First-principles data

r2SCAN + spin-orbit coupling run on wolframite-type scandium tantalate, electrons in the conduction band finished: thermopower S with 1e+18 carriers/cm³ at 300 K = -767 uV/K, thermopower S with 1e+19 carriers/cm³ at 300 K = -568 uV/K, thermopower S with 1e+20 carriers/cm³ at 300 K = -371 uV/K, thermopower S with 1e+21 carriers/cm³ at 300 K = -181 uV/K
HSE06 + spin-orbit coupling run on Al2Ag2GeO6 in C2/m, #12, electrons in the conduction band finished: thermopower S with 1e+18 carriers/cm³ at 300 K = -416 uV/K, thermopower S with 1e+19 carriers/cm³ at 300 K = -225 uV/K, thermopower S with 1e+20 carriers/cm³ at 300 K = -76 uV/K
r2SCAN + spin-orbit coupling run on SnAg3Y3S8 in R-3m, #166, electrons in the conduction band (remark: The undoped crystal's own electrons and holes change the coefficient by 10 μV/K or more up to 10¹⁹ per cm³ at 600 K and up to 10¹⁹ at 900 K, and the second set's often at heavier doping and lower temperature too. Those values hang on the gap, and on giving electrons and holes the same relaxation time. r2SCAN usually makes a gap too narrow. HSE06 gives these bands a gap of 1.05 eV) finished: thermopower S with 1e+18 carriers/cm³ at 300 K = -433 uV/K, thermopower S with 1e+19 carriers/cm³ at 300 K = -243 uV/K, thermopower S with 1e+20 carriers/cm³ at 300 K = -100 uV/K, thermopower S with 1e+21 carriers/cm³ at 300 K = -15 uV/K
r2SCAN + spin-orbit coupling run on cubic double perovskite WCaSr2O6, free holes finished: thermopower S with 1e+18 carriers/cm³ at 300 K = 744 uV/K, thermopower S with 1e+19 carriers/cm³ at 300 K = 546 uV/K, thermopower S with 1e+20 carriers/cm³ at 300 K = 350 uV/K, thermopower S with 1e+21 carriers/cm³ at 300 K = 167 uV/K
r2SCAN + spin-orbit coupling run on Sr4P2Te in Fd-3m, #227, electrons in the conduction band finished: thermopower S with 1e+18 carriers/cm³ at 300 K = -401 uV/K, thermopower S with 1e+19 carriers/cm³ at 300 K = -211 uV/K, thermopower S with 1e+20 carriers/cm³ at 300 K = -71 uV/K, thermopower S with 1e+21 carriers/cm³ at 300 K = -19 uV/K
HSE06 + spin-orbit coupling run on Cu2YLiP2 in P-3m1, #164, electrons in the conduction band finished: thermopower S with 1e+18 carriers/cm³ at 300 K = -13 uV/K, thermopower S with 1e+19 carriers/cm³ at 300 K = -13 uV/K, thermopower S with 1e+20 carriers/cm³ at 300 K = -15 uV/K, thermopower S with 1e+21 carriers/cm³ at 300 K = -17 uV/K
r2SCAN + spin-orbit coupling run on VZrO4F in C2/m, #12, free holes (remark: The holes are so heavy that they may hop rather than move in bands, which the calculation assumes) finished: thermopower S with 1e+18 carriers/cm³ at 300 K = 772 uV/K, thermopower S with 1e+19 carriers/cm³ at 300 K = 573 uV/K, thermopower S with 1e+20 carriers/cm³ at 300 K = 375 uV/K, thermopower S with 1e+21 carriers/cm³ at 300 K = 176 uV/K
HSE06 + spin-orbit coupling run on PtZnSr3O6 in R-3c, #167, free holes finished: thermopower S with 1e+18 carriers/cm³ at 300 K = 727 uV/K, thermopower S with 1e+19 carriers/cm³ at 300 K = 528 uV/K, thermopower S with 1e+20 carriers/cm³ at 300 K = 331 uV/K, thermopower S with 1e+21 carriers/cm³ at 300 K = 141 uV/K
r2SCAN + spin-orbit coupling run on Na2CsBO3 in Pmmn, #59, free holes finished: thermopower S with 1e+18 carriers/cm³ at 300 K = 731 uV/K, thermopower S with 1e+19 carriers/cm³ at 300 K = 533 uV/K, thermopower S with 1e+20 carriers/cm³ at 300 K = 337 uV/K, thermopower S with 1e+21 carriers/cm³ at 300 K = 160 uV/K
r2SCAN + spin-orbit coupling run on Ta7Cu3O19 in P6_3/m, #176, free holes (remark: The undoped crystal's own electrons and holes change the coefficient by 10 μV/K or more up to 10¹⁸ per cm³ at 900 K, and the second set's often at heavier doping and lower temperature too. Those values hang on the gap, and on giving electrons and holes the same relaxation time. r2SCAN usually makes a gap too narrow. In the DFT code and without spin-orbit coupling, HSE06 gives these bands a gap of 2.45 eV) finished: thermopower S with 1e+18 carriers/cm³ at 300 K = 681 uV/K, thermopower S with 1e+19 carriers/cm³ at 300 K = 483 uV/K, thermopower S with 1e+20 carriers/cm³ at 300 K = 291 uV/K, thermopower S with 1e+21 carriers/cm³ at 300 K = 131 uV/K
r2SCAN + spin-orbit coupling run on UPb2CaO6 in P2_1/c, #14, electrons in the conduction band (remark: The undoped crystal's own electrons and holes change the coefficient by 10 μV/K or more up to 10¹⁸ per cm³ at 900 K, and the second set's often at heavier doping and lower temperature too. Those values hang on the gap, and on giving electrons and holes the same relaxation time. r2SCAN usually makes a gap too narrow. HSE06 gives these bands a gap of 3.03 eV; The electrons are so heavy that they may hop rather than move in bands, which the calculation assumes) finished: thermopower S with 1e+18 carriers/cm³ at 300 K = -798 uV/K, thermopower S with 1e+19 carriers/cm³ at 300 K = -599 uV/K, thermopower S with 1e+20 carriers/cm³ at 300 K = -401 uV/K, thermopower S with 1e+21 carriers/cm³ at 300 K = -201 uV/K
r2SCAN + spin-orbit coupling run on Ba5Sb3F in I4/mcm, #140, free holes (remark: The undoped crystal's own electrons and holes change the coefficient by 10 μV/K or more up to 10¹⁸ per cm³ at 900 K, and the second set's often at heavier doping and lower temperature too. Those values hang on the gap, and on giving electrons and holes the same relaxation time. r2SCAN usually makes a gap too narrow. HSE06 gives these bands a gap of 0.95 eV) finished: thermopower S with 1e+18 carriers/cm³ at 300 K = 411 uV/K, thermopower S with 1e+19 carriers/cm³ at 300 K = 222 uV/K, thermopower S with 1e+20 carriers/cm³ at 300 K = 85 uV/K, thermopower S with 1e+21 carriers/cm³ at 300 K = 25 uV/K
r2SCAN + spin-orbit coupling run on VSr2N3 in C2/c, #15, electrons in the conduction band finished: thermopower S with 1e+18 carriers/cm³ at 300 K = -522 uV/K, thermopower S with 1e+19 carriers/cm³ at 300 K = -326 uV/K, thermopower S with 1e+20 carriers/cm³ at 300 K = -148 uV/K, thermopower S with 1e+21 carriers/cm³ at 300 K = -43 uV/K
r2SCAN + spin-orbit coupling run on HgAg4Ge2S7 in Cc, #9, electrons in the conduction band finished: thermopower S with 1e+18 carriers/cm³ at 300 K = -268 uV/K, thermopower S with 1e+19 carriers/cm³ at 300 K = -105 uV/K, thermopower S with 1e+20 carriers/cm³ at 300 K = -30 uV/K
r2SCAN + spin-orbit coupling run on tin(IV) sulfide in R-3m, #166, electrons in the conduction band finished: thermopower S with 1e+18 carriers/cm³ at 300 K = -555 uV/K, thermopower S with 1e+19 carriers/cm³ at 300 K = -358 uV/K, thermopower S with 1e+20 carriers/cm³ at 300 K = -168 uV/K, thermopower S with 1e+21 carriers/cm³ at 300 K = -32 uV/K
HSE06 + spin-orbit coupling run on SnTiGeO6 in P-31c, #163, free holes finished: thermopower S with 1e+18 carriers/cm³ at 300 K = 682 uV/K, thermopower S with 1e+19 carriers/cm³ at 300 K = 484 uV/K, thermopower S with 1e+20 carriers/cm³ at 300 K = 285 uV/K